Simulation summary

r²SCAN+rVV10 run on rhombohedral Er₂TeSe (R3̄m) (remark: 4f moments left out) finished: total magnetic moment = 0.00 μB per formula unit
DFT-PBEsol run on orthorhombic V₂ZnN (Cmcm) finished: total magnetic moment = 0.00 μB per formula unit
r²SCANh run on triclinic Na₂Ni₇O₁₄ (P1̄) finished: total magnetic moment = 0.00 μB per formula unit
DFT-PBEsol run on tetragonal Li₂SrAg₂ (P4/mmm) finished: total magnetic moment = 0.00 μB per formula unit
DFT-PBEsol run on orthorhombic Ca₂MnO₃ (Immm) (remark: other calculations of this phase find no net moment) finished: total magnetic moment = 3.07 μB per formula unit
DFT-r2SCAN run on orthorhombic Mg₂Nb₁₁Ga₃₉O₄ (Cmmm) finished: total magnetic moment = 0.00 μB per formula unit
AM05 run on TiNbCo4Al2 (P4/mmm) (remark: another spin order may be lower) finished: total magnetic moment = 2.85 μB per formula unit
r²SCAN+rVV10 run on monoclinic Ge₃TeI₂Br₂ (Cm) finished: total magnetic moment = 0.00 μB per formula unit
r²SCAN+rVV10 run on Zr2PON (Pbca) finished: total magnetic moment = 0.00 μB per formula unit
r²SCAN+rVV10 run on orthorhombic PbNi₂TeO₆ (Cmcm) finished: total magnetic moment = 0.00 μB per formula unit
r²SCAN+rVV10 run on monoclinic Tl₂UTe₃ (C2/m) finished: total magnetic moment = 0.00 μB per formula unit
DFT-r2SCAN run on Hf2IrAl8 (P4/mmm) finished: total magnetic moment = 0.00 μB per formula unit